Simulation summary

r2SCAN+rVV10 gives CsNa2BP2 in Cm, monoclinic a total spin moment per formula unit of 0.00 μB.

DFT (PBE) gives CsAlTe2 in I-4m2 a magnetic moment per formula unit of 0.00 μB.

r2SCAN+rVV10 gives Zr4GeC2 in Cmcm, orthorhombic a total magnetic moment of 0.00 μB/formula unit.

DFT (LDA) gives FeSb2O6 in P4_2/mnm, tetragonal a M_tot of 4.18 μB per formula unit.